First-principles data

We ran r2SCAN+U on Zn3MnF8 [Cm] and found that its square root of the per-axis mean-square displacement (MSD) of Zn at 298 K is 0.109 Å, its square root of the per-axis mean-square displacement (MSD) of Mn at 298 K is 0.111 Å and its square root of the per-axis mean-square displacement (MSD) of F at 298 K is 0.147 Å.